Simulation summary

TiWS4 in P6_3/mmc by r2SCAN meta-GGA => unit cell volume (Z = 2) 233.4 Å³
Sn7Si in P3m1 by PET-OMAD-S (machine-learned potential) => unit-cell volume 261.7 Å³, number of formula units Z 1
Bi3Sb3WO12 in R3 by DFT (PBEsol) => conventional cell volume (hexagonal axes, Z = 3) 859.0 Å³
CdPbSbCl in P3m1 by rev-vdW-DF2 => cell volume 246.6 Å³, number of formula units Z 2
YbMgTl2 in Fm-3m by r2SCAN meta-GGA => unit cell volume (Z = 4) 402.7 Å³
cerium diphosphide in P2_1/c by MACE-MPA-0 (machine-learned potential) => volume of the conventional unit cell 244.9 Å³, number of atoms in the cell 12, volume per atom 20.41 Å³
Mg2SiTe2Se2 in Fmm2 by DFT (PBEsol) => cell volume V (28 atoms) 833.9 Å³, volume per atom 29.78 Å³
RuPdAs in F-43m by DFT (PBEsol) => volume of the unit cell 186.5 Å³, number of atoms in the cell 12, volume per atom 15.54 Å³
Sr2AlWO6 in Fm-3m by r2SCAN meta-GGA => unit cell volume (40 atoms) 464.4 Å³, volume per atom 11.61 Å³
Y6Bi3TeSe2 in C2/m by r2SCAN+rVV10 => volume of the unit cell 676.8 Å³, number of atoms in the cell 24
Fe2Co7Al6 in R-3m by r2SCAN meta-GGA => volume of the unit cell (hexagonal axes, Z = 3) 537.3 Å³
BaCo2SbAsO8 in R3 by r2SCAN meta-GGA => unit cell volume (hexagonal axes) 534.3 Å³, number of atoms in the cell 39, volume per atom 13.70 Å³
ordered Ge0.5Si0.5O2 in P2_1 by DFT (PBE) => cell volume (12 atoms) 184.4 Å³
Al2BiSb in P-4m2 by r2SCAN+rVV10 => conventional cell volume 1219 Å³, number of formula units Z 10
CdZn2SeS2 in Cc by DFT-LDA => volume of the conventional unit cell 514.9 Å³, number of atoms in the cell 24, volume per atom 21.46 Å³
Ca3La2Ir2 in C2/m by r2SCAN meta-GGA => unit cell volume 420.0 Å³, number of formula units Z 2
BaAuZnIn in R3m by PET-OMAD-S (machine-learned potential) => unit cell volume (hexagonal axes, 12 atoms) 323.4 Å³
Si in Cm by r2SCAN meta-GGA => conventional cell volume 685.1 Å³, number of atoms in the cell 32
SrCd2PSb in P3m1 by MACE-MPA-0 (machine-learned potential) => volume of the unit cell 139.3 Å³, number of atoms in the cell 5, volume per atom 27.86 Å³
FeGe4P4 in P1 by r2SCAN meta-GGA => conventional cell volume (9 atoms) 156.0 Å³, volume per atom 17.33 Å³
Zr3TiO8 in P-43m by rigid-ion Morse (force field) => unit cell volume 133.0 Å³, number of formula units Z 1
Al3NSb2 in P3m1 by r2SCAN meta-GGA => conventional cell volume (12 atoms) 272.5 Å³
Rb3AuSeS in R3c by DFT-LDA => unit cell volume (hexagonal axes, 36 atoms) 1239 Å³, volume per atom 34.42 Å³
CdP2 in Pna21 by r2SCAN+rVV10 => cell volume 277.1 Å³, number of atoms in the cell 12